Compound  Symmetry  Theory  Result
rhombohedral nickel telluride (Ni$_3$Te$_4$)  R$\bar{3}$m  rev-vdW-DF2  volume of the unit cell (hexagonal axes) 440.9 Å³; number of formula units Z 3; volume per atom 21.00 Å³
Sr5Zn  P4/mmm  r2SCAN  unit cell volume 279.2 Å³; number of formula units Z 1
tetragonal ZrTiCoPd intermetallic  P4mm  SevenNet-l3i5 (machine-learned potential)  conventional cell volume (Z = 1) 64.76 Å³
orthorhombic Ca$_3$Ag$_2$Zn$_9$ intermetallic  Immm  r2SCAN  volume of the unit cell 518.8 Å³; number of atoms in the cell 28; volume per atom 18.53 Å³